{"formula": "TaV3Ru6", "sg": "P21/m", "case": "99Ru Mössbauer spectrum", "xc": "DFT-r2SCAN", "site-averaged isomer shift δ_IS (rel. to Ru metal) [mm/s]": 0.04}